Calculated properties

| Formula | Space group | Theory | Result |
|---|---|---|---|
| double perovskite La₂LiO₆Sb | - | r²SCAN+SOC | E_g (r2SCAN+SOC) 4.93 eV |
| Ag₂RbS₄V | Ama2, No. 40 | r²SCAN+rVV10 | Rb 4p electron count per atom (filled states) 6.0; occupied Rb 4p band center relative to the valence band maximum -10.88 eV; Ag 4d electron count per atom (filled states) 9.7; occupied Ag 4d band center relative to the valence band maximum -3.94 eV; V 3d electron count per atom (filled states) 3.8; occupied V 3d band center relative to the valence band maximum -3.02 eV |